r²SCAN+rVV10 run on CrRuP4 (P2/m) finished: magnetic moment = 0.00 μB per formula unit
r²SCAN run on Zn₂Cu₃O₅ (P2/m, #10) finished: total spin moment = 0.00 μB/formula unit
LAK run on Cs3FeO4 (I4/mmm) (remark: another spin order may be lower) finished: total magnetic moment = 5.00 μB/formula unit
r²SCAN+rVV10 run on MoSe₂ (Pnnm, #58) finished: total magnetic moment per formula unit = 0.00 μB